compound	space group	functional	result
CsGaSe$_{2}$	C2/c	GGA-PBE	crystallographic density D$_{x}$ 4.07 g/cm3; E$_{compound}$ − E$_{competing}$ phases -61 meV/atom; cohesive energy 3.14 eV per atom
YSc$_{2}$GaN$_{4}$	I$\bar{4}$m2	GGA-PBEsol	cell volume per atom 11.7 Å³ per atom
CdCuNNi<sub>2</sub>	P4/mmm	r²SCAN	theoretical bandgap energy 0.00 eV
Ce2Ni2Sn	Immm	r²SCAN	cell volume per atom 21.1 Å³ per atom